DFT results

GGA-PBEsol predicts that the sodium uranium oxide Na<sub>2</sub>UO<sub>4</sub> (Pbam) (shear strain of +4.5% between the [010] and [100] directions) has a static dielectric constant of 10.8. r²SCAN predicts that the potassium platinum sulfide KPt<sub>2</sub>S<sub>3</sub> (R-3m) has a static dielectric constant of 10.6. GGA-PBEsol gives La3Tl3S3TeSe2 (Cm) (+3.6% shear strain between [100] and [010]) a static dielectric constant of 21.5. r²SCAN predicts that Bi<sub>3</sub>NF<sub>6</sub> (Pbcm) has a static dielectric constant of 26.1. r²SCAN predicts that In<sub>6</sub>PtGe<sub>2</sub>O<sub>9</sub> (Fm-3m) has a static dielectric constant of 18.4. SG4 gives LiLuPtSn intermetallic (F-43m) a static dielectric constant of 24.5. When WBaO4 (I41/a) is measured, the static permittivity is 8.1 (scheelite, ceramic, microwave frequency). HSE06+D3 gives scheelite-type WBaO<sub>4</sub> a static dielectric constant of 8.6. r²SCAN+U and HSE06 predicts that BiCr<sub>3</sub>B<sub>4</sub>O<sub>12</sub> (R32) has a static dielectric constant of 11.8. r²SCAN and HSE06 gives KCuPO4 (Cmce) a static dielectric constant of 6.1. GGA-PBEsol predicts that K2TiF4Cl2 (C2/m, monoclinic) has a static dielectric constant of 8.8. GGA-PBEsol predicts that BeMg<sub>3</sub>N<sub>2</sub>O (P4/mmm) has a static dielectric constant of 12.1. r²SCAN and r²SCAN+rVV10 gives Cu<sub>2</sub>Ba<sub>2</sub>Te<sub>2</sub>S (C2/m) a static dielectric constant of 15.0.